When interstitial K in β-K2CO3 [C2/c] is calculated with r2SCAN with HSE06 band edges (remark: further charges may be stable), the (1+/0) donor level above the valence band is 4.83 eV.
We ran HSE06 hybrid DFT on a N vacancy (V_N) in Zr3O3N2 [Cm, No. 8] (site at 0.56 0 0.36, multiplicity 2, Wyckoff letter a) (remark: further charges may be stable) and found that its (3+/2+) triple donor level above the valence band is 1.74 eV, its (3+/2+) triple donor level below the conduction band is 2.14 eV, its (2+/1+) double donor level above the valence band is 2.21 eV and its (2+/1+) double donor level below the conduction band is 1.67 eV.